First-principles data

With r2SCAN, we obtain for SnZnMg in P63mc a reflectance at 450 nm of 70 %, a reflectance at 550 nm of 71 %, a reflectance at 633 nm of 67 % and a reflectance at 650 nm of 65 %.

Calculations on CsCl-type HgCa in Pm-3m with r2SCAN yield a reflectance at 450 nm of 53 %, a reflectance at 550 nm of 68 %, a reflectance at 633 nm of 75 % and a reflectance at 650 nm of 75 %.

With r2SCAN, we obtain for Zn5PdSr6 in Cmmm a reflectance at 450 nm of 51 %, a reflectance at 550 nm of 49 %, a reflectance at 633 nm of 51 % and a reflectance at 650 nm of 54 %.

With r2SCAN, we obtain for Rh3PtB2 in Pm a reflectance at 450 nm of 47 %, a reflectance at 550 nm of 56 %, a reflectance at 633 nm of 59 % and a reflectance at 650 nm of 59 %.

With r2SCAN, we obtain for Zn4CuLa5 in P4/mmm a reflectance at 450 nm of 64 %, a reflectance at 550 nm of 61 %, a reflectance at 633 nm of 57 % and a reflectance at 650 nm of 57 %.

With r2SCAN, we obtain for Rh4MgSr2Ge3 in P-4m2 a reflectance at 450 nm of 56 %, a reflectance at 550 nm of 52 %, a reflectance at 633 nm of 57 % and a reflectance at 650 nm of 57 %.

Calculations on In2Ru2LaB in P4/mmm with r2SCAN yield a reflectance at 450 nm of 46 %, a reflectance at 550 nm of 42 %, a reflectance at 633 nm of 45 % and a reflectance at 650 nm of 47 %.

Calculations on GaInMg14 in P4/mmm with r2SCAN yield a reflectance at 450 nm of 88 %, a reflectance at 550 nm of 88 %, a reflectance at 633 nm of 88 % and a reflectance at 650 nm of 88 %.

Calculations on Ga3AuLa4 in Pmm2 with r2SCAN yield a reflectance at 450 nm of 54 %, a reflectance at 550 nm of 56 %, a reflectance at 633 nm of 55 % and a reflectance at 650 nm of 55 %.

With r2SCAN, we obtain for Rh6SrSi3As in P-6m2 a reflectance at 450 nm of 47 %, a reflectance at 550 nm of 53 %, a reflectance at 633 nm of 54 % and a reflectance at 650 nm of 53 %.

Calculations on ZrRhGa4 in Cmcm with r2SCAN yield a reflectance at 450 nm of 55 %, a reflectance at 550 nm of 57 %, a reflectance at 633 nm of 57 % and a reflectance at 650 nm of 57 %.

Calculations on In2RhMg2 in I41/amd with r2SCAN yield a reflectance at 450 nm of 59 %, a reflectance at 550 nm of 59 %, a reflectance at 633 nm of 64 % and a reflectance at 650 nm of 64 %.